Crystal, Symmetry, Theory, Result
powellite (CaMoO4), -, PET-OMAD-S (machine-learned potential), cell volume V 306.2 Å³; number of formula units Z 4; volume per atom 12.76 Å³
RhAs, Pnma, LDA, volume of the conventional unit cell (8 atoms) 120.8 Å³; volume per atom 15.10 Å³
CuScS2, P3m1, r²SCAN, conventional cell volume (Z = 1) 72.44 Å³
ZrRuN2, R-3m, PET-OMAD-S (machine-learned potential), conventional cell volume (hexagonal axes) 124.3 Å³; number of formula units Z 3
BaSrSeTe, R3m, r²SCAN, unit-cell volume (hexagonal axes) 445.8 Å³; number of formula units Z 3; volume per atom 37.15 Å³
TaNb2W2Ru, Cmmm, PET-OMAD-S (machine-learned potential), cell volume 193.9 Å³; number of formula units Z 2
ordered CdSe0.5Te0.5, P4/mmm, GGA-PBEsol, cell volume V (4 atoms) 99.35 Å³; volume per atom 24.84 Å³
InF3, P-3m1, RPBE, unit cell volume (4 atoms) 55.03 Å³; volume per atom 13.76 Å³